Computed values

Crystal  Symmetry  Method  Result
Mg2MnBr6  P-31m  r²SCAN + spin-orbit coupling  magnetic anisotropy constant -0.015 MJ/m³; magnetic anisotropy energy -0.022 meV per magnetic atom
MnSbTe  P3m1  r²SCAN + spin-orbit coupling  magnetic anisotropy constant 2.35 MJ/m³; magnetic anisotropy energy 1.1 meV per magnetic atom
MnO8SbSn2  #65  r²SCAN + spin-orbit coupling  magnetic anisotropy constant 0.22 MJ/m³; magnetic anisotropy energy 0.19 meV per magnetic atom
AlFe6V  #123  r²SCAN + spin-orbit coupling  magnetic anisotropy constant 0.36 MJ/m³; magnetic anisotropy energy 0.031 meV per magnetic atom; magnetic anisotropy field 0.58 T; magnetic hardness parameter 0.43; bound on the energy product 446 kJ/m³; spin magnetisation 1.55 T
Mn6PtRu  #123  r²SCAN + spin-orbit coupling  magnetic anisotropy constant 5.22 MJ/m³; magnetic anisotropy energy 0.61 meV per magnetic atom; magnetic anisotropy field 17 T; magnetic hardness parameter 3.30; bound on the energy product 120 kJ/m³; spin magnetisation 0.78 T
HgMnTe2  #160  r²SCAN + spin-orbit coupling  magnetic anisotropy constant 2.36 MJ/m³; magnetic anisotropy energy 1.6 meV per magnetic atom; magnetic anisotropy field 17 T; magnetic hardness parameter 4.93; bound on the energy product 24 kJ/m³; spin magnetisation 0.35 T
double perovskite barium yttrium ruthenium oxide  -  r²SCAN + spin-orbit coupling  magnetic anisotropy constant 0.10 MJ/m³; magnetic anisotropy energy 0.092 meV per magnetic atom
CrPd5Sb  #123  r²SCAN + spin-orbit coupling  magnetic anisotropy constant -0.16 MJ/m³; magnetic anisotropy energy -0.12 meV per magnetic atom
Co8GaHf3  #160  r²SCAN + spin-orbit coupling  magnetic anisotropy constant 0.68 MJ/m³; magnetic anisotropy energy 0.084 meV per magnetic atom; magnetic anisotropy field 2.5 T; magnetic hardness parameter 1.36; bound on the energy product 92 kJ/m³; spin magnetisation 0.68 T